Y4NS3 [I4/mmm, #139] by GGA-PBEsol → bulk elastic modulus 109 GPa
L10 MnGa [P4/mmm] by r2SCAN+rVV10 → bulk elastic modulus 105 GPa
CaLiScIn [F-43m, #216] by HSE → bulk elastic modulus 42 GPa
Y3Mg3RhPt2 [P-62m, #189] by r²SCAN → bulk elastic modulus 89 GPa
FeAl5 [I4/mcm, #140] by r²SCAN → bulk elastic modulus 96 GPa
Co2NiRh [I-4m2] by r²SCAN → bulk elastic modulus 220 GPa
GdRhGa [Cmcm] by PET-OMat-S (machine-learned potential) → bulk elastic modulus 91 GPa
Mn3Fe2Al3 [P6_3/mcm, #193] by r²SCAN → bulk elastic modulus 119 GPa
SrAu2P [I-4m2] by PET-OMat-S (machine-learned potential) → bulk elastic modulus 68 GPa
Zn2(TeO3)F2 [Pnma, #62] by r²SCAN → bulk elastic modulus 82 GPa
VWPd2 [Cmmm, #65] by HSE → bulk elastic modulus 250 GPa
VMn4Al3 [P4/mmm, #123] by r²SCAN → bulk elastic modulus 93 GPa